## NaBaAlS3 (Pnma)
DFT-r2SCAN results
remark: without LO-TO splitting
highest Γ-point phonon frequency: 517 cm⁻¹

## Fr2TaF7 (C2/c)
DFT-r2SCAN results
energy above hull (E_hull): 0.0 meV atom⁻¹
D_calc: 6.37 g/cc
SOC-corrected formation energy: -3.409 eV atom⁻¹